We ran hybrid DFT (HSE06) on Ca on Ga's site next to Fe on Ga's site in wurtzite GaN (P63mc) and found that its association energy for Fermi level at the valence band maximum (positive = bound) is 0.44 eV, its association energy for Fermi level in the middle of the gap (positive = bound) is 0.11 eV, its association energy for Fermi level at the conduction band minimum (positive = bound) is -0.33 eV and its association energy for neutral pair from neutral constituents (positive = bound) is 0.38 eV. When Al1 Y5 (Cmmm) is calculated with DFT (r2SCAN), the DOS at the Fermi level is 1.06 per eV per atom. We ran r2SCAN+U on goethite (iron(III) oxide-hydroxide) (300 K) and found that its 3rd-order/2nd-order force ratio in percent for thermal displacements with classical statistics is 18, its 100 × τ_4ph⁻¹/τ_total⁻¹ for heat-carrying modes is 4 and its 100 × κC/(κP + κC) is 2. We ran r2SCAN with HSE06's shift on non-crystalline B0.56C0.39H0.05 (density 2.531 g/cm³) (remark: a learned potential made the glass; this method failed a lab check: refractive index) and found that its n (λ = 633 nm) is 3.143.